Calculated properties

When LiReO3 [R3c] is calculated with r2SCAN meta-GGA, the cell volume V (hexagonal axes) is 299.7 Å³, the number of atoms in the cell is 30 and the volume per atom is 9.990 Å³.

When LuHTeSe [Pm] is calculated with PET-MAD-S 1.6+D3(BJ) (machine-learned potential), the unit-cell volume is 202.0 Å³, the number of formula units Z is 2 and the volume per atom is 25.26 Å³.

When hafnium diselenide [Pnma] is calculated with r2SCAN meta-GGA, the cell volume (Z = 4) is 250.1 Å³.

When Ba5Zn6 [P-6m2] is calculated with r2SCAN meta-GGA, the unit cell volume is 341.4 Å³ and the number of formula units Z is 1.

We ran AM05 on Si3CSn2 [Imm2] and found that its volume of the unit cell (Z = 2) is 245.5 Å³.

When Rb2Fe2Zn4O7 [P42/mnm] is calculated with PBE+U, the volume of the unit cell (Z = 2) is 425.1 Å³ and the volume per atom is 14.17 Å³.

We ran r2SCAN meta-GGA on AgAu5Zn6 [Cmmm] and found that its cell volume is 374.6 Å³ and its number of formula units Z is 2.

We ran MACE-MPA-0 (machine-learned potential) on CdZn3O4 [Amm2] and found that its unit-cell volume is 226.5 Å³ and its number of formula units Z is 2.

When Mg2Si2PSb3 [C2] is calculated with r2SCAN meta-GGA, the unit cell volume is 440.3 Å³ and the number of formula units Z is 2.

When CsCuO [I4/mmm] is calculated with r2SCAN meta-GGA, the unit cell volume (24 atoms) is 587.5 Å³.

When B2 PdCu is calculated with CHGNet 0.3.0 (machine-learned potential), the unit-cell volume is 27.39 Å³ and the number of atoms in the cell is 2.

When Hg3Al2Se6 [R3] is calculated with r2SCAN meta-GGA, the unit-cell volume (hexagonal axes, 33 atoms) is 921.3 Å³.

When Na2CaHfTe4 [P2/m] is calculated with HSE06 hybrid DFT, the unit-cell volume (8 atoms) is 245.2 Å³.

We ran PET-OMat-S (machine-learned potential) on TaCo4Ge5 [P4/mmm] and found that its volume of the unit cell (Z = 1) is 133.4 Å³ and its volume per atom is 13.34 Å³.

When neon [Fm-3m] is calculated with rVV10 (remark: doubtful: two programs disagree under rVV10), the unit-cell volume (4 atoms) is 74.04 Å³.

We ran DFT (PBEsol) on In5GaAs2Sb4 [Cm] and found that its volume of the unit cell (24 atoms) is 753.5 Å³.

We ran r2SCAN+rVV10 on Ba7Zr(BO3)6 [R-3] and found that its cell volume (hexagonal axes, 96 atoms) is 1423 Å³ and its volume per atom is 14.82 Å³.

We ran r2SCAN meta-GGA on GeBiSbTe4 [C2/m] and found that its unit cell volume (28 atoms) is 861.1 Å³.

We ran MACE-MPA-0 (machine-learned potential) on CaPb2Hf3O9 [Cmmm] and found that its cell volume V is 425.1 Å³ and its number of atoms in the cell is 30.

We ran MACE-MPA-0 (machine-learned potential) on Cs2Rb2RhO4 [Cm] and found that its cell volume V (Z = 2) is 434.6 Å³.

We ran r2SCAN+rVV10 on NaCaGeTeSe2 [C2/m] and found that its unit cell volume is 672.2 Å³ and its number of atoms in the cell is 24.

When Zn3Tl2Se6 [R3] is calculated with DFT (PBEsol), the unit cell volume (hexagonal axes) is 836.2 Å³ and the number of atoms in the cell is 33.

When Re2CoSi [F-43m] is calculated with DFT (PBE), the unit-cell volume is 214.4 Å³ and the number of atoms in the cell is 16.

When strontium hydroxide [Pnma] is calculated with r2SCAN+rVV10, the volume of the conventional unit cell is 227.8 Å³ and the number of atoms in the cell is 20.

We ran HSE06 hybrid DFT on Cu2HgSiSeS2Te [Cm] and found that its cell volume V is 359.6 Å³ and its number of formula units Z is 2.

When Ag2Mg2CO [R3m] is calculated with DFT (PBEsol), the unit-cell volume (hexagonal axes, 18 atoms) is 251.5 Å³.

When calcium metavanadate [C2/c] is calculated with HSE06 hybrid DFT, the volume of the unit cell (Z = 4) is 582.9 Å³.

We ran r2SCAN+SOC on Pd7Li [Fm-3m] and found that its unit cell volume (32 atoms) is 466.4 Å³.

When Zr3Rh2PdAl3 [P-62m] is calculated with r2SCAN meta-GGA, the cell volume V is 155.9 Å³ and the number of formula units Z is 1.

When Sm3MnGaS7 [P63] is calculated with r2SCAN meta-GGA, the unit cell volume is 519.6 Å³, the number of atoms in the cell is 24 and the volume per atom is 21.65 Å³.

We ran HSEsol on Cu2Ga2Te3S [C2] and found that its volume of the conventional unit cell is 389.3 Å³ and its number of formula units Z is 2.

We ran r2SCAN meta-GGA on La6CoAu2 [P21/c] and found that its volume of the unit cell (18 atoms) is 563.0 Å³.